Calculated properties

CaIr₂Al₁₀ in #63 by r²SCAN → volume of the conventional unit cell (Z = 4) 842.4 Å³
CoAgTe₄ in #10 by BLYP → unit-cell volume (6 atoms) 178.5 Å³
Fe₂S₃ in #167 by GGA-PBEsol → unit cell volume (hexagonal axes, 30 atoms) 394.5 Å³, volume per atom 13.15 Å³
AlGa₃NAs₃ in #8 by SevenNet-0 (machine-learned potential) → volume of the unit cell (Z = 2) 322.7 Å³
La2RuON2 in Imm2 by GGA-PBE → unit-cell volume 184.1 Å³, number of formula units Z 2
Tl2TiF6 in P-3m1 by PET-MAD-S 1.6 (machine-learned potential) → unit cell volume 144.5 Å³, number of formula units Z 1
CSi₇ in #160 by PET-OMAD-S (machine-learned potential) → unit cell volume (hexagonal axes) 418.7 Å³, number of atoms in the cell 24
zinc-blende MgO by GGA-PBEsol → unit cell volume 96.08 Å³, number of atoms in the cell 8
Sc₄Ru₃Fe in #139 by GGA-PBEsol → unit-cell volume 251.5 Å³, number of formula units Z 2, volume per atom 15.72 Å³
W₈Mo₂N₁₁ in #65 by r²SCAN → cell volume V 483.0 Å³, number of formula units Z 2
Al₂TeS in #123 by LDA → unit cell volume 82.46 Å³, number of formula units Z 1
POBr in #129 by vdW-DF-cx → unit-cell volume (6 atoms) 96.44 Å³, volume per atom 16.07 Å³